Simulation summary

Within r2SCAN meta-GGA, orthorhombic CsCu3Se5Tm2 (Cmcm) is found to have a mean Bader charge (Cs) of 0.78 e, a mean Bader charge (Tm) of 1.88 e, a mean Bader charge (Cu) of 0.37 e and a mean Bader charge (Se) of -1.13 e.

triclinic HIO6Sr2 (P1) was studied in r2SCAN meta-GGA, where its mean Bader charge (Sr) equals 1.67 e, its mean Bader charge (H) equals 0.61 e, its mean Bader charge (I) equals 3.56 e and its mean Bader charge (O) equals -1.25 e.